Simulation summary

calcium gluconate [C2], valence-band holes
functional: HSE06 + spin-orbit coupling
absolute Seebeck coefficient S(T = 600 K) at doping level N = 1e+18 cm⁻³: 746 μV K⁻¹
absolute Seebeck coefficient S(T = 600 K) at doping level N = 1e+19 cm⁻³: 548 μV K⁻¹
absolute Seebeck coefficient S(T = 600 K) at doping level N = 1e+20 cm⁻³: 350 μV K⁻¹
absolute Seebeck coefficient S(T = 600 K) at doping level N = 1e+21 cm⁻³: 156 μV K⁻¹

CaPbTe2 [P4/mmm], on the lattice of CaSnTe2
functional: GLLB-SC
average electron effective mass: 0.15 m_0

B2 potassium bromide
functional: r2SCAN+rVV10
modulus of rigidity (G): 11.9 GPa
Young's modulus: 30.1 GPa
ν: 0.26
volumetric mass density: 3.25 g/cm3
modulus of hydrostatic compression: 21.1 GPa
AU: 1.2
lab value: bulk modulus = 17 GPa (CsCl structure, high-pressure phase, equation-of-state fit extrapolated to zero pressure, high-pressure X-ray diffraction); KBr (Fm-3m): Poisson's ratio = 0.276 (298 K, adiabatic, Hill average of single-crystal elastic constants, ultrasonic); KBr (NaCl structure, Fm-3m): shear modulus = 7.86 GPa (polycrystal, 298 K, Voigt-Reuss-Hill average of single-crystal constants, from single-crystal elastic constants); KBr (cubic, Fm-3m): Young's modulus = 26.9 GPa (single crystal), density = 2.75 g/cm³ (specific gravity)

Ga23O27N5 [P1]
functional: r2SCAN
mean net atomic charge of Ga from Bader analysis: 1.92 e
mean net atomic charge of O from Bader analysis: -1.33 e
mean net atomic charge of N from Bader analysis: -1.66 e

SrZnO2 [P3121], neutral O vacancy, 36-atom cell
functional: r2SCAN
greatest distance moved by any host atom: 0.429 Å

ZnNiAlO4 [C2/c]
functional: r2SCAN+U
energy above the convex hull: 0.0 meV/atom
volumetric mass density: 5.30 g/cm3

Y5Ga2Sn2 [Cmce]
functional: r2SCAN
calculated energy gap: 0.00 eV

ScZr5Au6 [Cm]
functional: r2SCAN
mean net atomic charge of Sc from Bader analysis: 1.67 e
mean net atomic charge of Zr from Bader analysis: 1.50 e
mean net atomic charge of Au from Bader analysis: -1.53 e